C12H21N2NaS (space group P-1) / r2SCAN+rVV10 / Vzz at the Na nucleus: -1.28 ×10²¹ V/m² / (Vxx − Vyy)/Vzz at the Na site: 0.50 / Na quadrupolar coupling constant CQ (absolute value): 3.21 MHz / highest nuclear quadrupole resonance frequency of sodium: 1.67 MHz / Vzz at the S nucleus: 21.2 ×10²¹ V/m² / (Vxx − Vyy)/Vzz at the S site: 0.27
kotoite-type magnesium orthoborate, Mg_{i} defect, growth conditions giving the lowest defect formation energy / r2SCAN with HSE06 band edges (remark: further charges may be stable) / ΔHf (EF = E_VBM + Eg/2): 1.72 eV
Y3As2Se (space group Immm) / DFT-r2SCAN / average partial charge on yttrium by Bader partitioning: 1.79 e / average partial charge on arsenic by Bader partitioning: -1.93 e / average partial charge on selenium by Bader partitioning: -1.52 e
Y3GaN2(10-10) (space group P6_3/mmc) / DFT-r2SCAN / surface energy γ: 1.1 J m⁻²
Y2AgAl (space group Pmma) / DFT-r2SCAN / hyperbolic bandwidth: 0.00 eV / average imaginary part of the interband relative permittivity (800–2500 nm): 28
YHBrCl (space group R3m) / r2SCAN+rVV10 / occupied Cl 3p band center relative to the valence band maximum: -2.61 eV
SrCa2PdO5 (space group Immm) / DFT-r2SCAN / electron DOS effective mass: 0.61 mₑ / conduction band effective density of states Nc at room temperature: 1.2e+19 per cm³ / energy difference between the first and second conduction bands: 2.06 eV / mh*: 1.7 mₑ / hole DOS mass mdh: 4.3 mₑ / effective density of states for holes at room temperature: 2.2e+20 per cm³
NaYbAsS4 (space group Ama2) / DFT-r2SCAN / mean Bader basin volume V_Bader of Na: 9.6 Å^3 / mean Bader basin volume V_Bader of Yb: 16.8 Å^3 / mean Bader basin volume V_Bader of As: 14.2 Å^3 / mean Bader basin volume V_Bader of S: 29.6 Å^3
AgAcPb2Se4 (space group I4/mmm) / DFT-PBEsol / lowest ω_opt(Γ) (< 0 if imaginary): -44.97 1/cm
Ag2Cr3Hf4Si3O24 (space group P1) / DFT-r2SCAN / ion-clamped dielectric constant: 3.84 / frequency of the lowest-lying optical mode: 32 1/cm / maximum phonon frequency ω_max at Γ (with NAC): 1115 1/cm / largest principal component of the Born dynamical charge on hafnium: 7.70 e / highest principal index of refraction: 2.00
CsK2Ho(PO4)2 (space group P-3m1), Mg_{Ho} defect / DFT-HSE06 (remark: further charges may be stable; 4f levels left out) / (0/−1) level relative to the valence band maximum: 0.81 eV / (0/−1) level's depth below the conduction band minimum: 5.99 eV
BeCd4SeTe4 (space group Imm2) / r2SCAN0 / calculated energy band gap: 2.6 eV
melt-quenched amorphous Fe59B35Ga6 / DFT-r2SCAN (remark: a learned potential made the glass) / density: 7.02 g cm⁻³
Eu6UO12 (space group R-3) / DFT-r2SCAN / depth of the opposite-spin VBM below the overall VBM: 1.15 eV / opposite-spin CBM relative to the overall CBM: 1.02 eV
ZrCl (space group P-3m1) / r2SCAN+rVV10 / E_exf: 17.5 meV Å⁻² / exfoliation energy per atom: 42 meV per atom / monolayer density of states at the Fermi level: 0.40 per eV per atom / Φ_monolayer: 4.54 eV / net magnetic moment of the monolayer: 0.14 μB per formula unit
Ba5Pd2Ag (space group I4/mcm) / DFT-r2SCAN / resistivity × MFP, worst axis: 68.0 ×10⁻¹⁶ Ω m²
Cmce cobalt digermanide (111) deposited on Fm-3m copper(110) / r2SCAN+rVV10 / ideal work of separation (W_sep): 2.84 J m⁻² / d_min (film–substrate): 2.40 angstrom / work function difference (CoGe2 minus Cu): 0.434 eV
Fe3Rh (space group Fm-3m) / DFT-r2SCAN / atomic volume: 13 Å³/atom
La3Bi5O12 (space group I-43m) / DFT-r2SCAN / average La vibrational frequency ωav: 133 1/cm / average Bi vibrational frequency ωav: 115 1/cm / average O vibrational frequency ωav: 362 1/cm
Sm3NiGaS7 (space group P63), at 300 K / DFT-r2SCAN / a-axis lattice thermal conductivity: 1.3 W/m·K / LTC along the b-axis: 1.3 W/m·K / κL along c: 2.5 W/m·K
V4Mo3Rh (space group Pmmm) / DFT-r2SCAN (remark: metallic, and in good metals electrons carry most of the heat) / bulk-to-shear modulus ratio: 2.67 / longitudinal sound velocity vL: 6.43 km/s / transverse wave speed cT: 3.21 km/s / average acoustic velocity: 3.61 km/s / Debye temperature TD: 444 K / κL,min: 1.2 W/m·K
CsTlCeF6 (space group P312) / DFT-r2SCAN / electron DOS effective mass: 45 mₑ / conduction band effective density of states Nc at room temperature: 7.5e+21 per cm³ / energy difference between the first and second conduction bands: 0.25 eV / mh*: 30 mₑ / hole DOS mass mdh: 22 mₑ / effective density of states for holes at room temperature: 2.7e+21 per cm³
CoPdAgIn (space group Pmmm), +4.5% shear deformation between [001] and [010] / DFT-HSE06 / net spin moment: 0.5 μB/atom
Mg3ZnO4 (space group Pmmm) / DFT-r2SCAN / Mg a-axis RMS displacement at 298 K: 0.064 angstrom / RMS atomic displacement (Mg, b axis, 298 K): 0.065 angstrom / rms vibrational amplitude of magnesium in the c direction at 298 K: 0.065 angstrom / Zn a-axis RMS displacement at 298 K: 0.070 angstrom / RMS atomic displacement (Zn, b axis, 298 K): 0.065 angstrom / rms vibrational amplitude of zinc in the c direction at 298 K: 0.068 angstrom